triclinic Tl₃B₃Se₁₀ in P1̄ by r2SCAN -> mean net atomic charge of Tl from Bader analysis 0.61 e, mean net atomic charge of B from Bader analysis 0.85 e, mean net atomic charge of Se from Bader analysis -0.44 e
cubic Ti₃CuC in Pm3̄m by r2SCAN -> Ti 3d PDOS at EF (states/eV/Ti atom) 0.62, Cu 3d PDOS at EF (states/eV/Cu atom) 0.20, C 2p PDOS at EF (states/eV/C atom) 0.046
tetragonal KRbH₂I₄ in I422 by PBEsol -> enthalpy of formation -0.92 eV atom⁻¹
tetragonal La₂Pd₃Zn₄Al in P4̄m2 by r2SCAN -> elastic shear modulus 19.3 GPa, Young's modulus E 54.0 GPa, transverse contraction ratio 0.40, ρ 7.57 g/cm^3, bulk modulus of elasticity 91.3 GPa, universal anisotropy index (5G_V/GR + KV/KR − 6) 0.87
orthorhombic-I HfO₂ in Pbca, (010) surface plane, outermost layer O, subsurface Hf, O and O by r2SCAN -> surface energy per unit area 2.07 J/m²
monoclinic Nb₂V₂CN₃ in Pm by PBEsol -> θD from the mean sound velocity 693.7 K
rhombohedral Sc₄Pt₂AgGa in R3̄m by r2SCAN -> lightness in the CIE L*a*b* color space 64, a* 8, yellowness (b*) 2, CIELAB chroma 8
6H-SiC(0001) with a Nb₃In overlayer by r²SCAN with HSE06 band edges (remark: this method failed its lab check) -> n-SBH 0.74 eV, p-SBH 2.17 eV
monoclinic Cu₄Al₃ in Pm by r2SCAN -> elastic shear modulus 72 GPa, Young's modulus E 182 GPa
trigonal LaH₂I in P3̄m1 by rVV10 -> enthalpy of formation -1.12 eV atom⁻¹
tetragonal W₈Mo in I4/mmm by r2SCAN -> W 5d PDOS at EF (states/eV/W atom) 0.33, Mo 4d PDOS at EF (states/eV/Mo atom) 0.40
Lu8O11 in Cc by r2SCAN -> elastic shear modulus 68 GPa, Young's modulus E 177 GPa
tetragonal Ba₂Ir₃CuSn₄ in P4̄m2 by r2SCAN -> Ba-site Vzz 4.11 ×10²¹ V/m², asymmetry parameter of the electric field gradient at Ba 0.53, magnitude of CQ(Ba) 23.5 MHz, highest-frequency Ba NQR line 12.3 MHz, Cu-site Vzz 2.80 ×10²¹ V/m², asymmetry parameter of the electric field gradient at Cu 0.00
orthorhombic TiNb₂Al₉ in Fmmm, 2.5 GPa by r2SCAN -> frequency of the lowest Γ-point optical mode (negative values denote imaginary frequencies) 134.3 cm-1
monoclinic bismuth vanadate (110) covered by rhombohedral RbLaO₂(0001) by r²SCAN+rVV10 with HSE06 band edges -> valence band offset of the film with respect to the substrate 2.22 eV, conduction band offset of the film with respect to the substrate 3.83 eV
trigonal ordered Mg₀.₁₂₅Zn₀.₈₇₅O in P3m1 by r²SCAN+rVV10 -> enthalpy of formation -1.82 eV atom⁻¹
trigonal TlZnSbF₆ in P3 by r²SCAN shifted to the HSE06 gap -> long-wavelength refractive index 1.68, high-frequency dielectric constant ε∞ 2.81, refractive index at 589 nm 1.71, double refraction at long wavelengths 0.049, birefringence (λ = 589 nm) 0.054, νd 33
tetragonal Ca₂Pd₄Ga₃Al in P4̄m2 by r2SCAN -> reflectivity at 450 nm 59 %, reflectivity at 550 nm 74 %, reflectivity at 633 nm 76 %, reflectivity at 650 nm 76 %
tetragonal NH₄I in P4/nmm by r²SCAN+rVV10 -> effective mass of electrons 0.31 m_e
rhombohedral ordered CdSe₀.₂S₀.₈ in R3m, holes in the valence band by r²SCAN + spin-orbit coupling -> largest ratio of power factor to scattering time at 300 K 2.8 ×10¹⁰ W/(m K² s), largest ratio of power factor to scattering time at 600 K 7.7 ×10¹⁰ W/(m K² s)
Ag4BiP10 in R3m by r2SCAN -> reflectivity at 450 nm 38 %, reflectivity at 550 nm 36 %, reflectivity at 633 nm 35 %, reflectivity at 650 nm 35 %
cubic Fr₂KInF₆ in Fm3̄m by r²SCAN + spin-orbit coupling -> spin splitting of the valence band 0.00 meV, k-linear spin-splitting coefficient of the valence band 0.00 eV Å, spin-orbit-induced spin splitting in the conduction band 0.00 meV, linear spin-splitting coefficient of the conduction band 0.00 eV Å
orthorhombic LaNi₃In₆ in Pmmn by r2SCAN -> closest Ni–In contact distance 2.56 Å, closest La–In contact distance 3.33 Å
Y4IrGa12 in Im-3m by r2SCAN -> Fermi-level DOS including spin-orbit effects 0.27 per eV per atom
tetragonal Cu₂MgSiS₄ in I4̄2m, Mg antisite on the Cu site, in the growth environment that most promotes this defect by r²SCAN with HSE06 band edges -> defect formation energy at mid-gap 1.27 eV
tetragonal TiFe₄P₂ in P4₂/mnm by r2SCAN -> mean atomic volume 12.3 Å^3/atom
trigonal Zn₆S₃SeTe₂ in P3m1 by Stillinger-Weber (force field) -> shear modulus (VRH average) 35.44 GPa, E_Hill 95.08 GPa, C11 175.9 GPa, C12 89.09 GPa, C13 66.24 GPa, C33 125.4 GPa
Magnéli phase V₄O₇ by vdW-DF-cx -> enthalpy of formation -2.47 eV atom⁻¹ [measured: formation enthalpy = -635 kcal/mol (298 K)]
tetragonal Ti₆Ga₂N in P4/mmm by r2SCAN -> mean net atomic charge of Ti from Bader analysis 0.89 e, mean net atomic charge of Ga from Bader analysis -1.66 e, mean net atomic charge of N from Bader analysis -2.03 e
trigonal LiTlSiF₆ in P312 by r2SCAN -> electron DOS mass mde 2.1 m_e, conduction band effective density of states Nc at 300 K 7.7e+19 per cm³, splitting between the lowest and second-lowest conduction bands 1.55 eV, effective mass of holes 1.4 m_e, mh* (DOS) 2.4 m_e, effective density of states at the valence band edge at 300 K 9.4e+19 per cm³
orthorhombic Ca₂AgBiS₄ in Fmm2, Bi monovacancy, in the growth environment that most promotes this defect by r²SCAN with HSE06 band edges -> E_f(q = +1, EF = E_VBM) 1.37 eV, E_f(q = -2, EF = E_VBM) 1.78 eV, E_f(q = -3, EF = E_VBM) 2.09 eV
cubic nickel disilicide (110)/cubic SiC₂N₄(110) stack by r²SCAN+rVV10 (remark: this method failed a lab check: work of separation) -> separation work 0.644 J/m²